Calculated properties

cubic Ir$_2$O$_7$Sr$_2$ in Fd$\bar{3}$m by r²SCAN → formation energy -1.7 eV/atom
rhombohedral AlFe$_5$Mn$_2$ in R$\bar{3}$m by r²SCAN → formation energy 0.0 eV/atom
monoclinic Bi$_3$RhSr$_3$ in C2/m by r2SCAN+rVV10 → formation energy -0.8 eV/atom
rhombohedral N$_2$SiZn in R3m by PET-OMat-S+D3(BJ) (machine-learned potential) → formation energy -0.6 eV/atom
tetragonal Ag$_4$Au$_4$Ge in I4/mmm by OFR2 (remark: doubtful: it includes the strain energy of another functional's geometry) → formation energy 0.0 eV/atom
C16H28Mg3N2O24 in P-1 by r2SCAN+rVV10 → formation energy -1.0 eV/atom
tetragonal AgCuMnS$_4$Sb in I$\bar{4}$ by GGA-PBEsol → formation energy -0.3 eV/atom
tetragonal HfMg$_2$Rh$_4$Sn in P4/mmm by r²SCAN → formation energy -0.8 eV/atom
Ni2Co7 in Immm by optPBE-vdW (remark: doubtful: it includes the strain energy of another functional's geometry) → formation energy 0.0 eV/atom
tetragonal Cu$_3$Ge$_4$Sr$_2$Zn in P$\bar{4}$m2 by r²SCAN → formation energy -0.4 eV/atom
rhombohedral ordered MgS$_{0.25}$Te$_{0.75}$ in R3m by DFT-LDA → formation energy -1.0 eV/atom
CoRuZnGa in I-4m2 by r²SCAN → formation energy -0.1 eV/atom
In4SbSe3 in I4/mmm by PET-MAD-S 1.6 (machine-learned potential) → formation energy -0.5 eV/atom
tetragonal Ga$_6$Sn in P4/nbm by r²SCAN → formation energy 0.1 eV/atom
orthorhombic Cu$_2$HfRb$_2$S$_4$ in C222 by TPSS (remark: doubtful: it includes the strain energy of another functional's geometry) → formation energy -1.1 eV/atom
WFeCoSi in F-43m by r²SCAN → formation energy -0.1 eV/atom
rhombohedral AuPd$_2$W in R$\bar{3}$m by PET-MAD-S 1.6 (machine-learned potential) → formation energy 0.0 eV/atom
cubic Co$_3$Sb in Pm$\bar{3}$m by r²SCAN → formation energy 0.3 eV/atom
double perovskite Ca$_3$O$_6$Te by r²SCAN → formation energy -2.6 eV/atom
AlC$_3$Cr$_2$Ti$_2$ MAX phase by r²SCAN (remark: doubtful: it includes the strain energy of another functional's geometry) → formation energy -0.6 eV/atom
rhombohedral InO$_2$Pb in R$\bar{3}$m by r²SCAN → formation energy -1.4 eV/atom
hexagonal La$_3$LuO$_6$ in P$\bar{6}$m2 by r²SCAN → formation energy -3.6 eV/atom
cubic ScZn$_2$ in Fd$\bar{3}$m by r2SCAN+D3(BJ)-ATM → formation energy -0.4 eV/atom
Lu2Co3Ru in R-3m by r²SCAN → formation energy -0.3 eV/atom
trigonal Al$_4$AsBi$_5$Ga$_2$ in P3m1 by GAM → formation energy 0.4 eV/atom
Hg4InGa7O16 in Pmc21 by r2SCAN+rVV10 → formation energy -1.6 eV/atom
PtCd4 in I4/m by HSE → formation energy -0.2 eV/atom
orthorhombic Cr$_6$TiV$_5$ in Immm by r²SCAN → formation energy 0.0 eV/atom
Ta2CH2 in P-3m1 by r²SCAN → formation energy -0.4 eV/atom
IrSi64 in R-3m by revTPSS → formation energy 0.0 eV/atom
monoclinic In$_3$Se$_4$ in C2/m by r2SCAN+rVV10 → formation energy -0.6 eV/atom
tetragonal AuLaY$_4$ in P4/mmm by SG4 → formation energy -0.2 eV/atom